Simulation summary

## Mn3Pt (Pm-3m)
DFT (LDA) results
remark: not the ground state; doubtful
cell volume V (4 atoms): 45.24 Å³
volume per atom: 11.31 Å³

## ZrPd5 (F-43m)
DFT-PBEsol results
unit-cell volume: 380.9 Å³
number of formula units Z: 4

## corundum-type Lu2S3
DFT (r2SCAN) results
cell volume V (hexagonal axes, Z = 6): 710.4 Å³

## AgCuHgSiTe4 (I-4)
DFT (r2SCAN) results
volume of the unit cell (16 atoms): 475.4 Å³

## ordered In0.5AlGa0.5O3 (R3)
DFT-PBE results
volume of the unit cell (hexagonal axes): 300.0 Å³
number of atoms in the cell: 30

## WSO6 (R-3)
DFT (LDA) results
volume of the conventional unit cell (hexagonal axes): 230.5 Å³
number of formula units Z: 3

## Ba2SmInTe5 (Cmc21)
LAK results
unit cell volume: 1429 Å³
number of formula units Z: 4

## RbCuZrS3 (Cmcm)
DFT-PBE results
cell volume: 556.6 Å³
number of atoms in the cell: 24